Ra2MnTaO6 [I4/mmm, tetragonal]
functional: r²SCAN+U
largest spin moment within a sphere: 3.36 μB